DFT results

orthorhombic CsGdZnTe$_3$ [Cmcm] was studied in optB86b-vdW, where its conventional cell volume (24 atoms) equals 856.8 Å³.
LaYO3 [P3m1] was studied in SCAN, where its conventional cell volume (Z = 1) equals 74.46 Å³.
Within PET-MAD-S 1.6 (machine-learned potential), monoclinic InSeS [P2$_1$/c] is found to have a conventional cell volume (Z = 4) of 316.0 Å³.
monoclinic Bi$_2$RuFeO$_6$ [C2/m] was studied in MACE-MPA-0 (machine-learned potential), where its conventional cell volume equals 261.4 Å³ and its number of formula units Z equals 2.